Calculated properties

We ran r2SCAN shifted to the HSE06 gap on RhSnTe (P21/c, monoclinic) and found that its calculated absorption onset energy minus bandgap is 0.32 eV, its E_onset (direct absorption, α = 10/μm) is 1.08 eV, its direct optical absorption coefficient α at λ = 589 nm is 44 per μm and its limiting efficiency of a 0.5-micrometre-thick solar cell based on the direct absorption spectrum is 12.3 %.
When CoGe13Si17P (Pm) is calculated with r2SCAN meta-GGA, the average Co Bader charge is -0.31 e, the average Ge Bader charge is -0.19 e, the average Si Bader charge is 0.21 e and the average P Bader charge is -0.82 e.
We ran r2SCAN meta-GGA on Pb2UO2(PO4)2 (P-1) and found that its ΔH_f is -2.48 eV atom⁻¹.
When interstitial H in SrCrO4 (I41/a) is calculated with DD-RSH-CAM, the (0/+) level relative to the valence band maximum is 2.33 eV and the (0/+) level's depth below the conduction band minimum is 3.34 eV.
When bismuth niobate (BiNbO4) (I41/a, tetragonal) is calculated with r2SCAN meta-GGA (remark: elastically unstable), the elastic tensor component C11 is 208 GPa, the elastic tensor component C12 is 132 GPa, the elastic tensor component C13 is 76.1 GPa, the elastic tensor component C33 is 170 GPa, the elastic tensor component C44 is 28.0 GPa and the elastic tensor component C66 is 3.9 GPa.
When V2WBr12 (C2/m, monoclinic) is calculated with r2SCAN+U+rVV10, the per-atom electron population of the occupied V(3d) states is 3.5, the centre of gravity of the occupied V 3d states with respect to the top of the valence band is -1.89 eV, the per-atom electron population of the occupied W(5d) states is 4.3, the per-atom electron population of the occupied Br(4p) states is 5.3 and the centre of gravity of the occupied Br 4p states with respect to the top of the valence band is -2.28 eV.
We ran r2SCAN+rVV10 on K2USb2S6 (C2/m, monoclinic) and found that its hole effective mass at 2° from the a axis is 5.1 m_e and its hole effective mass at 2 degrees from the direction perpendicular to the ab plane is 35 m_e.
When TlPbMnCl5 (C2/c, monoclinic) is calculated with r2SCAN+U+rVV10, the per-atom electron population of the occupied Tl(6s) states is 2.0, the centre of gravity of the occupied Tl 6s states with respect to the top of the valence band is -3.02 eV, the per-atom electron population of the occupied Tl(6p) states is 0.7, the per-atom electron population of the occupied Pb(6s) states is 2.0, the centre of gravity of the occupied Pb 6s states with respect to the top of the valence band is -5.87 eV and the per-atom electron population of the occupied Pb(6p) states is 1.2.
We ran r2SCAN with HSE06 band edges on the 3C-SiC(001)/Ga interface (remark: this method failed its lab check) and found that its electron barrier height is 0.17 eV and its hole barrier height is 2.05 eV.
When C16H12Ca3N2O16 (P-1, triclinic) is calculated with r2SCAN+rVV10, the average volume per atom is 10.7 A^3/atom.
We ran r2SCAN meta-GGA on Sc2Fe6Ge3 (P-62m, hexagonal) and found that its volume scaling exponent of the magnetic moment is 0.94 and its bulk modulus −V(∂P/∂V) is 108 GPa.
We ran r2SCAN+U on tetragonal spinel copper chromite and found that its spin-spiral stabilization energy relative to the most stable collinear configuration is 0.0 meV per magnetic atom, its turn angle per unit length of the magnetic spiral is 0 ° per nm and its canting angle from collinear alignment of the spin spiral's closest spins that rotate relative to each other is 0.00 deg.
When La2Au2Al (P4/mbm, tetragonal) is calculated with DFT (PBEsol), the average volume per atom is 24.8 A^3/atom.
When HfTi3 (P63/mmc, hexagonal) (partner: Cu(111), face: (0 0 1)) is calculated with r2SCAN meta-GGA, the r2SCAN work of adhesion to Cu(111) is 3.45 J m-2.
We ran r2SCAN meta-GGA on Ba12PdAu6 (R-3, rhombohedral) and found that its average Ba Bader charge is 1.04 e, its average Pd Bader charge is -1.76 e and its average Au Bader charge is -1.79 e.
When MgCdTe2 (I-42d, tetragonal) is calculated with r2SCAN+rVV10, the shear modulus is 13 GPa and the modulus of elasticity is 36 GPa.
We ran r2SCAN meta-GGA on TaGa (Cmcm, orthorhombic) and found that its calculated band gap is 0.00 eV.
When LaIn3 (Pm-3m, cubic) is calculated with MS2, the ΔH_f is -0.54 eV atom⁻¹. Experimentally, LaIn3 (Pm-3m) has a formation enthalpy of -209 kJ/mol, or -0.542 eV/atom (AuCu3 type, 298 K, calorimetry).
When MnCr2F8 (I-42m) is calculated with r2SCAN+U, the energy separation between the spin-up and spin-down valence band maxima is 1.98 eV and the fully spin-polarised energy range at the bottom of the conduction band is 1.28 eV.
We ran r2SCAN+rVV10 on Cd3Te2S (Cmc21, orthorhombic) and found that its total magnetic moment per atom is 0.00 μB/atom.
We ran r2SCAN meta-GGA on TiV2 (I4/mmm, tetragonal) and found that its B_0 is 115 GPa.
When Ba4SbAsI2 (P2/m, monoclinic) is calculated with r2SCAN+rVV10 shifted to the HSE06 gap, the long-wavelength limit of the optical refractive index n_∞ is 2.45, the high-frequency relative permittivity is 5.99, the index of refraction at 589 nm is 2.78, the long-wavelength Δn is 0.028, the 589 nm birefringence is 0.082 and the E_onset (direct absorption, α = 1/μm) is 1.65 eV.
We ran r2SCAN meta-GGA on Tl3RuBr2F6 (C2/m, monoclinic) and found that its principal component of the electric field gradient at the ruthenium site is -2.65 ×10²¹ V/m², its ruthenium electric field gradient (EFG) asymmetry parameter is 0.34, its Ru quadrupolar coupling constant C_Q (absolute value) is 29.5 MHz, its highest nuclear quadrupole resonance frequency of ruthenium is 8.65 MHz, its principal component of the electric field gradient at the bromine site is 11.3 ×10²¹ V/m² and its bromine electric field gradient (EFG) asymmetry parameter is 0.16.
We ran r2SCAN+rVV10 shifted to the HSE06 gap on Rb3TaTeSe3 (R3m, rhombohedral) and found that its long-wavelength limit of the optical refractive index n_∞ is 2.15, its high-frequency relative permittivity is 4.62, its index of refraction at 589 nm is 2.33, its long-wavelength Δn is 0.021, its 589 nm birefringence is 0.047 and its Abbe coefficient is 7.0.